Cu2GeSeS2 (Cc) | DFT-r2SCAN | cell volume V 463.0 Å³ | number of atoms in the cell 24
ScZrON (P4/mmm) | DFT-r2SCAN | cell volume V 46.36 Å³ | number of formula units Z 1
Li<sub>6</sub>SnWS<sub>8</sub> (P-42m) | DFT-r2SCAN | cell volume V (Z = 1) 437.9 Å³
Te<sub>2</sub>Se (P6<sub>3</sub>mc) | r2SCAN+D3(BJ) | cell volume V 182.2 Å³ | number of formula units Z 2
Ni<sub>4</sub>Mg<sub>3</sub>In<sub>5</sub> (P-43m) | DFT-r2SCAN | cell volume V (Z = 1) 229.4 Å³
Ba<sub>2</sub>Cu<sub>3</sub>O<sub>4</sub>Br<sub>2</sub> (I4/mmm) | r2SCAN+U | cell volume V (Z = 2) 454.3 Å³
Hf<sub>5</sub>Cd<sub>3</sub> (P4/mmm) | PET-OMat-S (machine-learned potential) | cell volume V 174.2 Å³ | number of formula units Z 1 | volume per atom 21.78 Å³
Zn<sub>4</sub>SSe<sub>2</sub>Te (R3m) | DFT-r2SCAN | cell volume V (hexagonal axes) 559.5 Å³ | number of formula units Z 3 | volume per atom 23.31 Å³